DFT results

PBEsol+DMFT run on TiCoGeSi (Pmn21) finished: γ = 6.128 mJ/(mol K²)
r2SCAN run on NiAlSi (F-43m) finished: energy above hull (E_hull) = 0.0 meV per atom, cohesive energy = 4.83 eV/atom, total DOS at the Fermi energy = 0.33 per eV per atom, γ_bare = 2.34 mJ/(mol K²), density ρ = 4.59 g cm⁻³